## tetragonal Sr4Au2O in I4/mmm
MACE-MPA-0 (machine-learned potential) results
conventional cell volume: 413.6 Å³
number of atoms in the cell: 14

## orthorhombic Ti2S in Pnnm
DFT-r2SCAN results
conventional cell volume (36 atoms): 525.6 Å³

## monoclinic Pb3(CO3)2F2 in C2/m
r2SCAN+rVV10 results
conventional cell volume: 355.4 Å³
number of formula units Z: 2
volume per atom: 13.67 Å³

## cubic RbK2P in Fm-3m
DFT-PBEsol results
conventional cell volume (Z = 4): 494.3 Å³

## orthorhombic TaTiRu3 in Cmcm
DFT-r2SCAN results
conventional cell volume: 299.7 Å³
number of atoms in the cell: 20

## tetragonal SrLiN in I4mm
DFT-PBEsol results
conventional cell volume (6 atoms): 92.96 Å³

## PtAg2Cu3 in P2/m
DFT-PBEsol results
conventional cell volume: 82.36 Å³
number of formula units Z: 1
volume per atom: 13.73 Å³

## orthorhombic Nb2S in Fmm2
r2SCAN+D4 results
conventional cell volume (12 atoms): 200.0 Å³

## ZrCuAl2 in P4/mmm
DFT-r2SCAN results
conventional cell volume: 64.88 Å³
number of atoms in the cell: 4
volume per atom: 16.22 Å³

## orthorhombic Li3Au2I5 in C222_1
DFT-r2SCAN results
conventional cell volume: 1380 Å³
number of formula units Z: 4

## monoclinic SnTe3 in P2_1/m
optB86b-vdW results
conventional cell volume: 265.0 Å³
number of atoms in the cell: 8

## HfFeZn4 in F-43m
DFT-r2SCAN results
conventional cell volume (24 atoms): 334.2 Å³
volume per atom: 13.93 Å³

## hexagonal ErCuPb in P6_3mc
DFT-r2SCAN results
conventional cell volume: 130.6 Å³
number of atoms in the cell: 6

## orthorhombic LaIrNi in Imma
DFT-r2SCAN results
conventional cell volume: 211.3 Å³
number of formula units Z: 4
volume per atom: 17.61 Å³

## orthorhombic Sr4SbBr5 in Immm
r2SCAN+rVV10 results
conventional cell volume (20 atoms): 714.0 Å³

## tetragonal BaAuAgGe2 in I-4m2
DFT-r2SCAN results
conventional cell volume (Z = 2): 228.0 Å³
volume per atom: 22.80 Å³

## orthorhombic MoCoB in Pnma
PET-MAD-S 1.6 (machine-learned potential) results
conventional cell volume (Z = 4): 120.8 Å³

## orthorhombic Sr2CdF6 in Cmce
SevenNet-0 (machine-learned potential) results
conventional cell volume (36 atoms): 580.9 Å³

## monoclinic Ni2Rh3 in P2_1/m
DFT-r2SCAN results
conventional cell volume (10 atoms): 128.5 Å³

## rhombohedral Sc6WO12 in R-3
DFT-r2SCAN results
conventional cell volume (hexagonal axes): 645.5 Å³
number of atoms in the cell: 57

## Bi2O3 in Fd-3m
DFT (LDA) results
conventional cell volume: 1358 Å³
number of formula units Z: 16
volume per atom: 16.98 Å³

## monoclinic Gd2O5 in C2/m
r2SCAN+rVV10 results
conventional cell volume (28 atoms): 401.5 Å³

## Pb2HgTiO5 in P4mm
DFT-r2SCAN results
conventional cell volume: 141.4 Å³
number of atoms in the cell: 9

## ZrPdP in P-62m
r2SCAN+rVV10 results
conventional cell volume (9 atoms): 143.0 Å³